DFT results

RhInLi2O4 in P2/m, no. 10 by r²SCAN => mean Bader charge (Li) 0.91 e, mean Bader charge (In) 1.89 e, mean Bader charge (Rh) 1.26 e, mean Bader charge (O) -1.24 e
InPd2Pr in Fm-3m, no. 225 by r2SCAN+rVV10 => volume 20 Å³/atom
La4Ge2As in I-42d, no. 122 by r²SCAN => quadrupole coupling size (Ge) 17.8 MHz, highest NQR line (Ge) 2.95 MHz, field gradient Vzz (As) 6.39 ×10²¹ V/m², field gradient's asymmetry (As) 0.00, quadrupole coupling size (As) 48.0 MHz, highest NQR line (As) 24.0 MHz
SrCa(O2)2 in C2 by r²SCAN => electron Frohlich coupling 3.92, electron polaron binding 218 meV, hole Frohlich coupling 4.48, hole polaron binding 249 meV, mean longitudinal polar phonon 52 meV
Sn3GeO8 in Immm, no. 71 by r²SCAN => static dielectric constant 12
Ge3TeSe2 in P3m1, no. 156, T = 600 K by r2SCAN+rVV10 => frequency below which heat is carried (50%) 54 cm-1, frequency below which heat is carried (90%) 120 cm-1
Mg6Ga5Sn in Cmmm by r²SCAN => reflectance (450 nm) 75 %, reflectance (550 nm) 70 %, reflectance (633 nm) 74 %, reflectance (650 nm) 73 %
PtB2S4O16 in P-1, no. 2 by r2SCAN+rVV10 => elastic constant (C24) -33.8 GPa, elastic constant (C25) 12.4 GPa, elastic constant (C26) -15.3 GPa, elastic constant (C34) -7.5 GPa, elastic constant (C35) 13.9 GPa, elastic constant (C36) -10.5 GPa